Calculated properties

Within r2SCAN + spin-orbit coupling, ordered BaHf0.5Zr0.5S3 [Fm-3m, No. 225] is found to have an energy separation between the VBM and the split-off band of 0.046 eV, a SOC-induced valence-band spin splitting of 0.00 meV, a valence-band spin-splitting strength αv of 0.00 eV Å, a conduction-band spin-orbit splitting ΔSO of 0.13 eV and a magnitude of the conduction-band spin splitting of 0.00 meV.
Within r2SCAN + spin-orbit coupling, Sr3B2N4 [Pm-3m] is found to have an energy separation between the VBM and the split-off band of 0.025 eV, a SOC-induced valence-band spin splitting of 0.00 meV, a valence-band spin-splitting strength αv of 0.00 eV Å, a magnitude of the conduction-band spin splitting of 0.00 meV and a conduction-band spin-splitting constant α of 0.00 eV Å.
Within r2SCAN + spin-orbit coupling, Ca2ZnAsP [Cmc21, No. 36] is found to have an energy separation between the VBM and the split-off band of 0.15 eV, a SOC-induced valence-band spin splitting of 0.00 meV, a valence-band spin-splitting strength αv of 0.19 eV Å and a magnitude of the conduction-band spin splitting of 0.00 meV.
zinc gallium telluride [I-42m, No. 121] was studied in r2SCAN + spin-orbit coupling, where its energy separation between the VBM and the split-off band equals 0.84 eV, its SOC-induced valence-band spin splitting equals 0.00 meV, its valence-band spin-splitting strength αv equals 0.20 eV Å, its magnitude of the conduction-band spin splitting equals 9 meV and its conduction-band spin-splitting constant α equals 0.28 eV Å.
Within r2SCAN + spin-orbit coupling, RaSrInSbO6 [F-43m, No. 216] is found to have an energy separation between the VBM and the split-off band of 0.018 eV, a SOC-induced valence-band spin splitting of 0.00 meV and a magnitude of the conduction-band spin splitting of 0.00 meV.
ZnInGaSeS3 [P1, No. 1] was studied in r2SCAN + spin-orbit coupling, where its energy separation between the VBM and the split-off band equals 0.16 eV, its SOC-induced valence-band spin splitting equals 4 meV, its valence-band spin-splitting strength αv equals 0.14 eV Å, its magnitude of the conduction-band spin splitting equals 0.00 meV and its conduction-band spin-splitting constant α equals 0.11 eV Å.
Within r2SCAN + spin-orbit coupling, ordered Sr0.5Ca0.5Se [R-3m, No. 166] is found to have an energy separation between the VBM and the split-off band of 0.40 eV, a SOC-induced valence-band spin splitting of 0.00 meV, a valence-band spin-splitting strength αv of 0.00 eV Å, a magnitude of the conduction-band spin splitting of 0.00 meV and a conduction-band spin-splitting constant α of 0.00 eV Å.
Within r2SCAN + spin-orbit coupling, RbK2VSe4 [I-42m, No. 121] is found to have an energy separation between the VBM and the split-off band of 0.19 eV, a SOC-induced valence-band spin splitting of 0.00 meV, a valence-band spin-splitting strength αv of 0.06 eV Å and a magnitude of the conduction-band spin splitting of 0.00 meV.